Simulation summary

Ag14Mg2Te9 in P-1 by r²SCAN+rVV10 -> effective mass of holes at 15° to the ac-plane normal 0.27 m_0, effective mass of holes at 20° to the a-axis 0.39 m_0, hole eff. mass (20° from c) 1.2 m_0
Rb<sub>3</sub>Sc<sub>2</sub>NpTe<sub>6</sub> in C2/m, no. 12 by r²SCAN+rVV10 -> m<sub>h</sub>* (∥ b) 0.76 m_0, hole effective mass along the a axis 0.95 m_0, m<sub>h</sub>* (⊥ ab plane) 8.4 m_0
KNaRuCl<sub>6</sub> in P-31c, no. 163 by r²SCAN+rVV10 -> effective hole mass parallel to the ab plane 30 m_0, hole effective mass along the c axis 19 m_0
monoclinic Ni<sub>3</sub>(AsO<sub>4</sub>)<sub>2</sub> by r²SCAN+U -> effective mass of holes at 7° to the a-axis 4.8 m_0, m<sub>h</sub> at 7° to the (001) plane normal 10 m_0
Sb2Si3O9 in P63/m by r²SCAN+rVV10 -> effective hole mass parallel to the ab plane 2.6 m_0, hole effective mass along the c axis 1.0 m_0
SrCdSbH in P3m1 by DFT-r2SCAN -> effective hole mass parallel to the ab plane 0.33 m_0, hole effective mass along the c axis 1.6 m_0
K9Sm3Si12O32F2 in P-1 by DFT-r2SCAN -> effective mass of holes at 3° to the a-axis 2.8 m_0, effective mass of holes at 4° to the ac-plane normal 38 m_0
CaCo<sub>2</sub>(PO<sub>4</sub>)<sub>2</sub> in P-1, no. 2 by r²SCAN+U -> hole mass 14° off [1−10] 14 m_0, hole mass 5° off [111] 38 m_0
NaCSO<sub>3</sub>Cl<sub>3</sub>·H<sub>2</sub>O in P2<sub>1</sub>/c, no. 14 by r²SCAN+rVV10 -> m<sub>h</sub>* (∥ b) 13 m_0, hole effective mass along the c axis 26 m_0, effective hole mass m<sub>h</sub> along the reciprocal axis a* 49 m_0
Ca<sub>6</sub>N<sub>2</sub>Te<sub>3</sub> in I4/mmm, no. 139 by r²SCAN+rVV10 -> effective hole mass parallel to the ab plane 0.74 m_0, hole effective mass along the c axis 6.1 m_0
LiHCl<sub>2</sub> in Cm, no. 8 by r²SCAN+rVV10 -> m<sub>h</sub> at 14° to the (001) plane normal 0.67 m_0, effective mass of holes at 14° to the a-axis 3.5 m_0, m<sub>h</sub>* (∥ b) 10 m_0
Sr<sub>2</sub>ScWO<sub>6</sub> in P-1, no. 2 by r²SCAN+U -> m<sub>h</sub> at 14° to the (001) plane normal 3.4 m_0, hole mass 14° off [1−10] 4.2 m_0